Compound & Space group & Theory & Result \\
\hline
Mg₃Sr₃As₄P₂ & No. 189 & HISS & unit-cell volume (12 atoms) 298.1 Å³ \\
Zr₃Si₄C₃Ge₄ & No. 160 & r²SCAN+rVV10 & unit-cell volume (hexagonal axes) 716.4 Å³; number of atoms in the cell 42; volume per atom 17.06 Å³ \\
scandium gallium nitride Sc₄GaN₅ & No. 119 & DFT-r2SCAN & unit-cell volume 278.2 Å³; number of atoms in the cell 20 \\
potassium platinum sulfide K₂PtS₂ & No. 36 & PET-OMAD-S (machine-learned potential) & unit-cell volume 487.5 Å³; number of formula units Z 4 \\
silver scandium tin oxide AgScSnO₄ & No. 82 & DFT-r2SCAN & unit-cell volume 251.2 Å³; number of formula units Z 2 \\
bismuth titanium oxide BiTiO₃ & No. 160 & DFT-PBE & unit-cell volume (hexagonal axes) 193.7 Å³; number of formula units Z 3 \\
RbBaFe2Br8 & P-1 & r²SCAN+U+rVV10 & unit-cell volume 396.4 Å³; number of formula units Z 1 \\
Zr-Nb compound ZrNb₄ & No. 129 & r²SCAN+rVV10 & unit-cell volume (Z = 2) 188.6 Å³ \\
Na2MgCl4 & Pbam & DFT-r2SCAN & unit-cell volume 310.7 Å³; number of atoms in the cell 14; volume per atom 22.19 Å³ \\
potassium silver oxide KAgO & No. 139 & DFT-PBEsol & unit-cell volume (24 atoms) 518.9 Å³ \\
C₁₈H₂₆CuN₄O₄S₂ & No. 2 & r²SCAN+rVV10 & unit-cell volume (55 atoms) 485.6 Å³ \\
PbGe₂As₂ & No. 166 & optB86b-vdW & unit-cell volume (hexagonal axes, 15 atoms) 344.4 Å³ \\
Rh2CuGa & Fm-3m & DFT-PBEsol & unit-cell volume (16 atoms) 207.1 Å³ \\
cadmium manganese telluride CdMnTe₂ & No. 164 & PET-OMat-S (machine-learned potential) & unit-cell volume 107.1 Å³; number of formula units Z 1 \\
barium strontium rhenium oxide Ba₂SrReO₆ & No. 12 & MACE-MPA-0 (machine-learned potential) & unit-cell volume (20 atoms) 325.9 Å³ \\
Zr12Au4C9Bi6 & P-31m & DFT-r2SCAN & unit-cell volume (Z = 1) 575.4 Å³; volume per atom 18.56 Å³ \\
Ca4CuIn12 & Im-3m & DFT-r2SCAN & unit-cell volume (34 atoms) 853.7 Å³; volume per atom 25.11 Å³ \\
Ti₂W₂CN & No. 119 & DFT (LDA) & unit-cell volume (Z = 2) 145.5 Å³ \\
yttrium palladium germanide Y₂PdGe₆ & No. 12 & DFT-r2SCAN & unit-cell volume (Z = 4) 714.6 Å³; volume per atom 19.85 Å³ \\
LaBi₂O₄I & No. 123 & SevenNet-0 (machine-learned potential) & unit-cell volume (8 atoms) 161.0 Å³ \\
P₄SeS & No. 2 & DFT (LDA) & unit-cell volume 229.6 Å³; number of atoms in the cell 12; volume per atom 19.14 Å³ \\
K2LiAg3Sb2S8 & P-4 & DFT-r2SCAN & unit-cell volume (16 atoms) 401.0 Å³ \\
Au-Pd-In compound Au₄PdIn & No. 12 & PET-OMat-S (machine-learned potential) & unit-cell volume (12 atoms) 216.7 Å³ \\
Ag-Pt compound Ag₉Pt & No. 47 & DFT-PBEsol & unit-cell volume 164.3 Å³; number of atoms in the cell 10; volume per atom 16.43 Å³ \\